DFT results

Formula, Theory, Remark, Result
monolayer GeSe/Pt₃Sn(111) interface, r²SCAN+rVV10, the sheet didn't stay whole, work per unit area to rigidly separate the interface 1.92 J/m^2; interlayer distance 2.59 angstrom; contact work function 5.25 eV; sheet-induced vacuum level shift -0.464 eV
monolayer MoTe₂/TaC(100) interface, r²SCAN+rVV10, -, work per unit area to rigidly separate the interface 0.864 J/m^2; interlayer distance 3.04 angstrom; contact work function 3.63 eV